First-principles data

[r2SCAN meta-GGA] Sc5Bi3S (space group No. 193), (10-10) face, outermost layer Bi, subsurface Sc: moment within spheres of topmost atoms (Sc) = 0.58 μB